Simulation summary

[PBEsol+DMFT] Ti3Ni2Ag3 (#189): Sommerfeld parameter γ = 20.264 mJ/(mol K²)
[r2SCAN] YPd5Sb (#123): formation energy relative to the convex hull = 6 meV per atom, energy of cohesion = 4.59 eV per atom, D(E_F) = 0.23 per eV per atom, bare Sommerfeld coefficient = 3.85 mJ/(mol K²), density = 9.76 g/cc, ΔH_f (incl. SOC) = -0.703 eV per atom
[PBEsol+DMFT] Fe2Mn3Ni (C2/m) (remark: not the ground state): Sommerfeld parameter γ = 48.540 mJ/(mol K²)
[r2SCAN+rVV10] Sc2HI3 (C2/m): formation energy relative to the convex hull = 36 meV per atom, energy of cohesion = 3.66 eV per atom, D(E_F) = 0.21 per eV per atom, bare Sommerfeld coefficient = 2.94 mJ/(mol K²), density = 4.56 g/cc, ΔH_f (incl. SOC) = -1.126 eV per atom